Computed values

crystal	symmetry	method	result
La2Ag2O5	C2/m	HSE	cell volume 273.5 Å³; number of formula units Z 2; volume per atom 15.19 Å³
Li$_{3}$Cu$_{13}$	Amm2, No. 38	r²SCAN	cell volume 369.9 Å³; number of atoms in the cell 32
B$_{2}$NP	P3m1, No. 156	revTPSS	cell volume 35.09 Å³; number of atoms in the cell 4
BiInF4	C2/c	r2SCAN+SOC	cell volume 466.9 Å³; number of formula units Z 4
La$_{3}$Ti$_{2}$N$_{3}$O$_{4}$	I$\bar{4}$m2, No. 119	DFT-LDA	cell volume 308.1 Å³; number of atoms in the cell 24
Ta$_{3}$Nb$_{3}$In$_{2}$	I4mm, No. 107	GGA-PBEsol	cell volume (16 atoms) 293.6 Å³; volume per atom 18.35 Å³
Zr$_{2}$WSe$_{7}$	Pm, No. 6	r2SCAN+rVV10	cell volume (Z = 2) 477.4 Å³; volume per atom 23.87 Å³
KFe$_{2}$Se$_{3}$	Cmcm, No. 63	r2SCAN+rVV10	cell volume 599.8 Å³; number of formula units Z 4; volume per atom 24.99 Å³
Mo2Mn6Si2B3	Pmmn	r²SCAN	cell volume 299.0 Å³; number of atoms in the cell 26; volume per atom 11.50 Å³
ZnGaSbS	R3m	HSE	cell volume (hexagonal axes, 12 atoms) 296.6 Å³
Ge$_{2}$Bi$_{2}$S$_{2}$Te$_{3}$	R3m, No. 160	r2SCAN+rVV10	cell volume (hexagonal axes, 27 atoms) 764.4 Å³; volume per atom 28.31 Å³
SO2Cl2	Fdd2	rev-vdW-DF2	cell volume 862.0 Å³; number of formula units Z 8
Co2FeSi	Fm-3m	r²SCAN	cell volume 175.6 Å³; number of formula units Z 4
Ca2CoTaO6	P21/m	GGA-PBEsol	cell volume 219.6 Å³; number of atoms in the cell 20
CdVF$_{4}$	P2$_{1}$/c, No. 14	r²SCAN	cell volume (12 atoms) 149.8 Å³
Sc$_{2}$Ag	I4/mmm, No. 139	r²SCAN	cell volume (6 atoms) 131.8 Å³